First-principles data

Within r²SCAN with HSE06 band edges, a S atom occupying a F lattice site in MgGaF$_{5}$ (space group C222$_{1}$) (4a site at (0.66, 0, 0)) (remark: further charges may be stable) is found to have a transition level above valence band (+3/+2) of 1.98 eV, a transition level below conduction band (+3/+2) of 6.36 eV, a transition level above valence band (+2/+1) of 2.40 eV, a transition level below conduction band (+2/+1) of 5.94 eV, a transition level above valence band (+1/0) of 3.54 eV and a transition level below conduction band (+1/0) of 4.79 eV.
Within r²SCAN with HSE06 band edges, an Ag antisite on the Tb site in TbErAg$_{2}$Se$_{4}$ (space group Cmm2) (remark: 4f levels left out) is found to have a transition level above valence band (0/-1) of 0.02 eV, a transition level below conduction band (0/-1) of 1.80 eV, a transition level above valence band (-1/-2) of 0.10 eV and a transition level below conduction band (-1/-2) of 1.72 eV.
K in an interstitial position adjacent to a C atom occupying a Si lattice site in α-quartz silica was studied in DFT (r2SCAN) (remark: the host may rearrange around C_Si–K_i(-1)), where its transition level above valence band (0/-1) equals 4.91 eV.
Within r²SCAN with HSE06 band edges, an O atom occupying a F lattice site in rutile magnesium fluoride (space group P4$_{2}$/mnm) is found to have a transition level above valence band (+3/+2) of 0.07 eV, a transition level below conduction band (+3/+2) of 9.40 eV, a transition level above valence band (0/-1) of 5.16 eV and a transition level below conduction band (0/-1) of 4.32 eV.
P on Si's site in clinoenstatite (MgSiO3) (space group P21/c) (site 4e at 0.05 0.16 0.82) was studied in r²SCAN with HSE06 band edges, where its transition level above valence band (+1/-1) equals 4.88 eV and its transition level below conduction band (+1/-1) equals 1.85 eV.
An Al atom occupying a Zn lattice site in kesterite Ag$_{2}$ZnSnTe$_{4}$ was studied in DD-RSH-CAM, where its transition level above valence band (+1/0) equals 1.07 eV and its transition level below conduction band (+1/0) equals 0.01 eV.
Within PBE0, a Sn atom occupying a Hf lattice site adjacent to a Ba atom occupying a Hf lattice site in monoclinic hafnium oxide is found to have a transition level above valence band (-1/-2) of 2.10 eV.
Within r²SCAN+rVV10 with HSE06 band edges, a Li atom occupying a Ge lattice site in alpha-germanium selenide (space group Pnma) is found to have a transition level above valence band (0/-1) of 0.04 eV and a transition level below conduction band (0/-1) of 1.31 eV.
Within hybrid DFT (HSE06), N on O's site in RbDyO2 (space group R-3m) (remark: 4f levels left out) is found to have a transition level above valence band (+3/+2) of 0.11 eV, a transition level below conduction band (+3/+2) of 4.97 eV, a transition level above valence band (+2/+1) of 0.98 eV, a transition level below conduction band (+2/+1) of 4.09 eV, a transition level above valence band (+1/0) of 1.39 eV and a transition level below conduction band (+1/0) of 3.69 eV.
Within r²SCAN with HSE06 band edges, a Cr atom occupying an Al lattice site in Bi$_{3}$Al$_{5}$O$_{12}$ (space group Ia$\bar{3}$d) (24d site (0.38, 0, 0.25)) (remark: further charges may be stable) is found to have a transition level above valence band (+3/+2) of 0.88 eV, a transition level below conduction band (+3/+2) of 3.48 eV, a transition level above valence band (+2/+1) of 1.19 eV, a transition level below conduction band (+2/+1) of 3.17 eV, a transition level above valence band (+1/0) of 2.53 eV and a transition level below conduction band (+1/0) of 1.83 eV.
Within r²SCAN with HSE06 band edges, In on Ba's site in Ba2InNbO6 (space group Fm-3m) is found to have a transition level above valence band (+1/-1) of 2.56 eV and a transition level below conduction band (+1/-1) of 2.56 eV.
A Cr atom occupying an In lattice site in indium tellurate (space group P321) (Wyck. 3f, x/a = 0.71, y/b = 0, z/c = 0.5) was studied in hybrid DFT (HSE06) (remark: further charges may be stable), where its transition level above valence band (+2/+1) equals 0.42 eV, its transition level below conduction band (+2/+1) equals 2.66 eV, its transition level above valence band (+1/0) equals 1.27 eV and its transition level below conduction band (+1/0) equals 1.82 eV.
Within DD-RSH-CAM, H in an interstitial position in Lu$_{5}$GaS$_{9}$ (space group P$\bar{1}$) is found to have a transition level above valence band (+1/-1) of 2.46 eV and a transition level below conduction band (+1/-1) of 0.84 eV.
Within DFT (r2SCAN), H in an interstitial position adjacent to a Cl atom occupying a S lattice site in molybdenite (molybdenum disulfide) (space group P6$_{3}$/mmc) is found to have a transition level above valence band (+2/0) of 0.34 eV and a transition level above valence band (0/-1) of 0.89 eV.
A Sn atom occupying a Bi lattice site in LaBi$_{3}$Se$_{6}$ (space group P2$_{1}$/m) (on the 2e position, fractional coordinates 0.6, 0.25, 0.15) was studied in hybrid DFT (HSE06), where its transition level above valence band (+1/0) equals 0.59 eV, its transition level below conduction band (+1/0) equals 0.98 eV, its transition level above valence band (0/-1) equals 0.61 eV and its transition level below conduction band (0/-1) equals 0.96 eV.
N on Se's site in SbAsTeSe2 (space group R3m) (site 3a at 0 0 0.39) was studied in DD-RSH-CAM, where its transition level above valence band (0/-1) equals 0.00 eV and its transition level below conduction band (0/-1) equals 0.33 eV.